Calculated properties

When RbLiU2S5 (I4/mcm) (at 300 K) is calculated with r²SCAN, the cubic forces at classical thermal displacements percent of harmonic is 17, the four phonon percent of heat carrying phonons scattering is 9 and the tunnelling percent of conductivity is 9. We ran r²SCAN+U on CoGaAlO4 (P41) (at 300 K) and found that its cubic forces at classical thermal displacements percent of harmonic is 14, its four phonon percent of heat carrying phonons scattering is 2 and its tunnelling percent of conductivity is 2. When ScWN3 (P21/m) (at 600 K) is calculated with r²SCAN, the cubic forces at classical thermal displacements percent of harmonic is 18, the four phonon percent of heat carrying phonons scattering is 9 and the tunnelling percent of conductivity is 7. When orthorhombic ErMn2O5 (Pbam) (300 K) is calculated with r²SCAN+U, the cubic forces at classical thermal displacements percent of harmonic is 13, the four phonon percent of heat carrying phonons scattering is 4 and the tunnelling percent of conductivity is 5. We ran r²SCAN on trigonal CaPtGeO6 (P-31c) (300 K) and found that its cubic forces at classical thermal displacements percent of harmonic is 14, its four phonon percent of heat carrying phonons scattering is 4 and its tunnelling percent of conductivity is 2. We ran r²SCAN on CuZnGaSe3 (Cm) (at 600 K) and found that its cubic forces at classical thermal displacements percent of harmonic is 29, its four phonon percent of heat carrying phonons scattering is 24 and its tunnelling percent of conductivity is 4. When cubic Cu6SnWSe8 (F-43m) (300 K) is calculated with r²SCAN, the cubic forces at classical thermal displacements percent of harmonic is 21, the four phonon percent of heat carrying phonons scattering is 13 and the tunnelling percent of conductivity is 3. We ran r²SCAN on tetragonal GaO (P4_12_12) (300 K) and found that its cubic forces at classical thermal displacements percent of harmonic is 16, its four phonon percent of heat carrying phonons scattering is 13 and its tunnelling percent of conductivity is 4. We ran r²SCAN on BiMgO(AsO4) (P-1) (at 600 K) and found that its cubic forces at classical thermal displacements percent of harmonic is 21, its four phonon percent of heat carrying phonons scattering is 11 and its tunnelling percent of conductivity is 19. We ran r²SCAN on ZnScAlS4 (Imma) (at 600 K) and found that its cubic forces at classical thermal displacements percent of harmonic is 26, its four phonon percent of heat carrying phonons scattering is 11 and its tunnelling percent of conductivity is 12. When corundum-type Mg4Ta2O9 (P-3c1) (300 K) is calculated with r²SCAN, the cubic forces at classical thermal displacements percent of harmonic is 15, the four phonon percent of heat carrying phonons scattering is 3 and the tunnelling percent of conductivity is 7. We ran r²SCAN on CuAlGeS4 (I-4) (at 600 K) and found that its cubic forces at classical thermal displacements percent of harmonic is 25, its four phonon percent of heat carrying phonons scattering is 19 and its tunnelling percent of conductivity is 4. We ran r²SCAN+rVV10 on tetragonal ZnIn2SnAs4 (I-42m) (300 K) and found that its cubic forces at classical thermal displacements percent of harmonic is 18, its four phonon percent of heat carrying phonons scattering is 15 and its tunnelling percent of conductivity is 1. We ran r²SCAN+rVV10 on SbP5 (Cm) (at 300 K) and found that its cubic forces at classical thermal displacements percent of harmonic is 15, its four phonon percent of heat carrying phonons scattering is 11 and its tunnelling percent of conductivity is 1. We ran r²SCAN+rVV10 on orthorhombic V2O5 (Pnma) (300 K) and found that its cubic forces at classical thermal displacements percent of harmonic is 15, its four phonon percent of heat carrying phonons scattering is 19 and its tunnelling percent of conductivity is 10. When PtSe4 (P21/c) (at 600 K) is calculated with r²SCAN+rVV10, the cubic forces at classical thermal displacements percent of harmonic is 23, the four phonon percent of heat carrying phonons scattering is 12 and the tunnelling percent of conductivity is 4.